Simulation summary

CrMoO6 in P4/mmm, No. 123; PET-OMAD-S (machine-learned potential); cell volume (8 atoms): 100.9 Å³
palladium(II) fluoride in Im-3m, No. 229; DFT-r2SCAN; volume of the conventional unit cell (36 atoms): 604.4 Å³; volume per atom: 16.79 Å³
B2 sodium chloride; DFT-r2SCAN; unit cell volume (Z = 1): 41.46 Å³
ClHK2O in P2_1/m, No. 11; DFT-r2SCAN; unit cell volume: 209.5 Å³; number of formula units Z: 2
Sr3P4 in Fdd2; r2SCAN+rVV10; unit-cell volume: 1440 Å³; number of atoms in the cell: 56
Zr3Ag2AuAl3 in P-62m; DFT (LDA); unit cell volume: 160.8 Å³; number of formula units Z: 1
Mn3C in P6322; DFT-r2SCAN; volume of the conventional unit cell: 93.92 Å³; number of atoms in the cell: 8
NbV8Al2 in C2/m; DFT-r2SCAN; conventional cell volume (Z = 2): 316.4 Å³